First-principles data

MoFe$_{4}$Cu (F-43m, No. 216) by r2SCAN meta-GGA => unit-cell volume 293.8 Å³, number of atoms in the cell 24
PbSi$_{2}$Ge$_{3}$ (P3m1, No. 156) by PET-OMat-S (machine-learned potential) => unit-cell volume (Z = 1) 151.9 Å³
Ta$_{3}$NbCr$_{8}$ (P-4m2, No. 115) by r2SCAN meta-GGA => unit-cell volume 164.1 Å³, number of formula units Z 1
TaW$_{5}$ (P2/m, No. 10) by DFT-LDA => unit-cell volume (6 atoms) 94.49 Å³
KCoVSe3 (P21/m) by r2SCAN meta-GGA => unit-cell volume 280.8 Å³, number of formula units Z 2, volume per atom 23.40 Å³
KErO$_{2}$ (R-3m, No. 166) by PET-OMat-S (machine-learned potential) => unit-cell volume (hexagonal axes) 192.4 Å³, number of atoms in the cell 12
double perovskite Sr2AlTaO6 (Fm-3m) by r2SCAN meta-GGA => unit-cell volume (40 atoms) 472.0 Å³
B1 vanadium carbide by optB86b-vdW => unit-cell volume 71.08 Å³, number of formula units Z 4, volume per atom 8.884 Å³
NbSe (P4/nmm) by DFT-LDA (remark: doubtful: it relaxed to a cell whose proportions differ from the given one's by over 8%) => unit-cell volume (Z = 2) 68.56 Å³, volume per atom 17.14 Å³
Zr$_{3}$GaC (Pm-3m, No. 221) by r2SCAN meta-GGA => unit-cell volume (5 atoms) 91.00 Å³, volume per atom 18.20 Å³
La$_{2}$AuAg$_{3}$ (Pmm2, No. 25) by r²SCAN+SOC => unit-cell volume (Z = 1) 147.2 Å³, volume per atom 24.53 Å³
willemite-II silicon nitride (I-43d, No. 220) by PET-MAD-S 1.6+D3(BJ) (machine-learned potential) => unit-cell volume 265.5 Å³, number of atoms in the cell 28
MoPtNi2 (Pmm2) by MACE-MPA-0 (machine-learned potential) => unit-cell volume (4 atoms) 52.91 Å³
Nb6RhAu (Pm-3) by r2SCAN meta-GGA => unit-cell volume 139.1 Å³, number of atoms in the cell 8
WAlO$_{4}$ (C2/m, No. 12) by PET-MAD-S 1.6 (machine-learned potential) => unit-cell volume 483.9 Å³, number of formula units Z 8
NaLi$_{4}$Mg$_{4}$Zn$_{5}$BeAl$_{5}$Te$_{20}$ (P1, No. 1) by r2SCAN meta-GGA => unit-cell volume (Z = 1) 1215 Å³